First-principles data

formula; symmetry; theory; magnetic moment per atom [μ_B/atom]
NbAs7O13; R3m; r2SCAN+D4; 0.0
Li2O3Si; P31; r²SCAN; 0.0